Simulation summary

crystal	symmetry	system	experiment	method	remark	result
orthorhombic BaCuScSe3	Cmcm, no. 63	-	-	HSE06 + spin-orbit coupling	-	Seebeck coefficient S of the undoped material at 900 K -79 μV K⁻¹
orthorhombic MnTiSb2O8	Cmmm, no. 65	-	-	r²SCAN+U	-	elastic shear modulus 96.9 GPa; elastic modulus (E) 249 GPa; Poisson's coefficient ν 0.28; calculated density 5.73 g/cm^3; bulk modulus B 184 GPa; universal anisotropy index (5G_V/GR + KV/KR − 6) 1.6
monoclinic Sr2GeSbAs	P21/m, no. 11	-	-	r²SCAN+rVV10	-	orbital-resolved DOS at EF for Sr 4d (eV⁻¹ per Sr atom) 0.044; orbital-resolved DOS at EF for Ge 4s (eV⁻¹ per Ge atom) 0.047; orbital-resolved DOS at EF for Ge 4p (eV⁻¹ per Ge atom) 0.089; orbital-resolved DOS at EF for Sb 5s (eV⁻¹ per Sb atom) 0.018; orbital-resolved DOS at EF for Sb 5p (eV⁻¹ per Sb atom) 0.21; orbital-resolved DOS at EF for As 4s (eV⁻¹ per As atom) 0.001
51R-SiC	R3m	at 600 K	-	r2SCAN	-	frequency at 50% cumulative lattice thermal conductivity 211 cm^-1; frequency at 90% cumulative lattice thermal conductivity 381 cm^-1
tetragonal La2Ni3P4	P-4m2, no. 115	-	-	r2SCAN	-	5d-projected electron count per La site in the occupied bands 2.3; 4f-projected electron count per La site in the occupied bands 0.2; La 4f-band center vs. EF (occupied states) -2.10 eV; 3d-projected electron count per Ni site in the occupied bands 8.9; Ni 3d-band center vs. EF (occupied states) -2.14 eV; 3p-projected electron count per P site in the occupied bands 3.7
hexagonal promethium(III) oxide	-	at 300 K	-	r2SCAN	-	lattice thermal conductivity 5.7 W/mK; isotopically pure lattice thermal conductivity 5.7 W/mK; lattice thermal conductivity of a polycrystal with 100 nm grains 4.2 W/mK; thermal diffusivity due to phonons 2.5 mm²/s; constant-volume heat capacity 2.29 MJ/(m³ K); Cv-weighted anharmonic phonon linewidth as % of frequency 2.9
hexagonal niobium diboride (NbB2)	P63/mmc, no. 194	-	NbB2 (P6/mmm): Young's modulus 630 GPa	HSE06	-	density of states within about 0.4 eV of the Fermi energy 0.089 states/eV per atom; VRH Young's modulus 568.6 GPa; c11 574.7 GPa; c13 130.9 GPa; c33 668.6 GPa; c44 258.0 GPa
indium(III) phosphide (InP)	-	defect pair of substitutional Se on the P site and substitutional O on the P site	-	HSE06	the host may rearrange around O_P–Se_P(0)	metastable ε(+1/0) − Ev 0.83 eV; metastable Ec − ε(+1/0) 0.52 eV
monoclinic AcRh(AsO4)2	C2/m, no. 12	-	-	HSE06	-	calculated smallest valence-to-conduction band separation at the same k-point 3.47 eV; calculated E_gap with SO coupling 3.38 eV; calculated min. direct gap (incl. SOC) 3.48 eV
BiNiSe	P213	-	-	r2SCAN	the magnetic order is undecided	net spin moment 0.04 μB per atom
rhombohedral Sb2TeS2	R3m, no. 160	-	-	optB86b-vdW	-	exfoliation energy (E_exf) 25.5 meV Å⁻²
monoclinic TiMo2Si3Ge3	C2, no. 5	+1.2% uniaxial strain along [010]	-	HSE06	-	density of states within about 0.2 eV of the Fermi energy 0.169 states/eV per atom
LuNixFe1−xO3 (x = 0.5)	Pnma, no. 62	random solid solution	-	r²SCAN+U	-	E_form -2.64 eV atom⁻¹
tetragonal Ca2PtSi2	P4/mbm, no. 127	-	-	r2SCAN	-	average interband ε₂ between 800 and 2500 nm 14
monoclinic CaNp4O12	C2/m, no. 12	-	-	r²SCAN+U	-	Vzz at the Ca nucleus 2.77 ×10²¹ V/m²; Ca quadrupolar asymmetry parameter ηQ 0.50; magnitude of CQ(Ca) 2.73 MHz; Ca NQR frequency ν_NQR (highest line) 0.569 MHz
Cs2Au2Hg	C2/c	-	-	r2SCAN	-	conduction-band effective mass along b 0.57 m_0; mn* at 8° to the bc-plane normal 0.72 m_0; electron effective mass along a direction 8° from [001] 0.81 m_0
orthorhombic BaPdSnSb	Cmcm, no. 63	-	-	r²SCAN+rVV10	metallic, and in good metals electrons carry most of the heat	K/G 2.34; longitudinal elastic wave velocity (vl) 3.64 km s⁻¹; shear sound velocity 1.90 km s⁻¹; average elastic wave velocity vm 2.13 km s⁻¹; θ_Debye 209 K; minimum lattice thermal conductivity κ_min 0.45 W/mK
zirconium nickel tin half-Heusler	-	-	-	HSE06+D3	-	c33 290 GPa; c44 83.4 GPa; c66 83.4 GPa
monoclinic MnCrF4	P21/c, no. 14	-	-	r²SCAN+U	-	Mn-projected ⟨ωph⟩ 198 cm^-1; Cr-projected ⟨ωph⟩ 236 cm^-1; F-projected ⟨ωph⟩ 269 cm^-1
La2Zn2Si	C2/m	-	-	r2SCAN	-	5d-projected electron count per La site in the occupied bands 2.4; La 5d-band center vs. EF (occupied states) -1.61 eV; 4f-projected electron count per La site in the occupied bands 0.1; La 4f-band center vs. EF (occupied states) -1.34 eV; 3d-projected electron count per Zn site in the occupied bands 9.9; Zn 3d-band center vs. EF (occupied states) -7.25 eV
m-hafnia	-	defect pair of substitutional N on the O site and substitutional N on the O site	-	HSE06	-	net spin moment at charge +4 0 μB; net spin moment at charge +3 1 μB; net spin moment at charge +1 1 μB; net spin moment at charge -2 0 μB
matlockite-type bismuth chloride oxide	-	Cl monovacancy	-	r²SCAN+rVV10 with HSE06 band edges	further charges may be stable	ε(+1/0) − Ev 3.31 eV; Ec − ε(+1/0) 0.27 eV; ε(0/-1) − Ev 3.38 eV; Ec − ε(0/-1) 0.20 eV
tetragonal Y2Ir3AuGa4	P-4m2, no. 115	-	-	r2SCAN	-	plasma energy 4.12 eV; RMS Fermi velocity 4.99 ×10⁵ m/s; ρλ 15.2 ×10⁻¹⁶ Ω m²; minimum plasma energy ħω_p 2.94 eV; maximum plasma frequency 4.60 eV; ρ0λ along the best axis 12.4 ×10⁻¹⁶ Ω m²
triclinic Sr2AgIrO6	P-1, no. 2	-	-	r2SCAN	-	mean Ag Bader volume 15.8 Å^3; mean Sr Bader volume 16.4 Å^3; mean Ir Bader volume 10.5 Å^3; mean O Bader volume 13.0 Å^3